Simulation summary

- trirutile-type magnesium tantalate, temperature: 300, mass of: Ta, mass: 121.8: Boltzmann equation in the hybrid HSE06, with Ta's mass set to 121.8 mean lattice thermal conductivity at 300 K by the Boltzmann equation in HSE06, with one element's mass changed 6.95 W/(m K), lattice thermal conductivity in its best direction at 300 K by the Boltzmann equation in HSE06, with one element's mass changed 7.18 W/(m K), lattice thermal conductivity in its worst direction at 300 K by the Boltzmann equation in HSE06, with one element's mass changed 6.50 W/(m K), ratio of the best direction's lattice thermal conductivity to the worst's at 300 K by the Boltzmann equation in HSE06, with one element's mass changed 1.10, mean lattice thermal conductivity with one isotope of each element at 300 K by the Boltzmann equation in HSE06, with one element's mass changed 6.97 W/(m K), mean width of the phonons, as a share of their frequency, at 300 K by the Boltzmann equation in HSE06, with one element's mass changed 3.23 %